* CsYIn2I6 (space group R3, No. 146): r²SCAN+rVV10 energy of formation -1.2 eV/atom
* TlCuHfS3(100) (space group P21/m, No. 11): r²SCAN surface energy 0.2 J/m2
* EuAsO2I (space group P21/m, No. 11): r²SCAN electron mass (along b) 0.39 m_e, electron mass (at 5° from [10−1]) 1.4 m_e, electron mass (at 7° from [101]) 7.1 m_e
* Fe3Al2Ge (space group P-3m1): r²SCAN bulk modulus 116 GPa